Simulation summary

1. monoclinic Cs₄H₄TeS₃ [#8]: GGA-PBEsol unit-cell volume (24 atoms) 660.0 Å³
2. antifluorite disodium selenide [#225]: GGA-PBE unit-cell volume 321.4 Å³, number of formula units Z 4
3. trigonal Ga₂Ni₂Si [#164]: HSE unit-cell volume 65.22 Å³, number of formula units Z 1
4. rhombohedral Ba₃SiS₄O [#160]: PBEsol+U unit-cell volume (hexagonal axes, Z = 3) 729.5 Å³, volume per atom 27.02 Å³